CdI2-type HfSe2 was studied in PBE+D3(BJ), where its volume of the conventional unit cell (Z = 1) equals 72.60 Å³. Within DFT (PBE), TlFeCl4 in Ama2 is found to have a volume of the conventional unit cell of 825.6 Å³ and a number of atoms in the cell of 24.